Computed values

We ran SevenNet-0 (machine-learned potential) on Nb2IrCu in P4/mmm (remark: doubtful: it relaxed to a cell whose proportions differ from the given one's by over 8%) and found that its volume of the unit cell (4 atoms) is 62.60 Å³. When ZnInF3 in Cmcm is calculated with r2SCAN+rVV10, the volume of the unit cell (Z = 4) is 289.6 Å³.